Computed values

Within r²SCAN, a crystalline Nb$_3$TaN$_4$ gate electrode on amorphous Al$_2$O$_3$, with 2 interfacial O atoms per nm² (remark: a learned potential made the glass) is found to have a Φ$_m$,vac (separated metal slab) of 4.752 eV and a rigid work of separation of 2.839 J m⁻².

an AgPt gate electrode on amorphous ZrO$_2$ was studied in r²SCAN (remark: a learned potential made the glass), where its Φ$_m$,vac (separated metal slab) equals 4.33 eV and its rigid work of separation equals 0.889 J m⁻².